Calculated properties

- LiGa in Fd-3m: r2SCAN meta-GGA absorption cross section per unit volume of a small sphere in water from 400 to 700 nm 7.9 μm²/μm³, absorption cross section per unit volume of a small sphere in water from 700 to 1350 nm 2.7 μm²/μm³
- La-Ir-Ga compound La5IrGa2 in Pbam: r2SCAN meta-GGA absorption cross section per unit volume of a small sphere in water from 400 to 700 nm 21 μm²/μm³, absorption cross section per unit volume of a small sphere in water from 700 to 1350 nm 5.4 μm²/μm³
- Ag-Zn-Al compound Ag6ZnAl in P-6m2: r2SCAN meta-GGA absorption cross section per unit volume of a small sphere in water from 400 to 700 nm 26 μm²/μm³, absorption cross section per unit volume of a small sphere in water from 700 to 1350 nm 1.2 μm²/μm³
- Y3Au2Al3 in P-62m: r2SCAN meta-GGA absorption cross section per unit volume of a small sphere in water from 400 to 700 nm 23 μm²/μm³, absorption cross section per unit volume of a small sphere in water from 700 to 1350 nm 3.8 μm²/μm³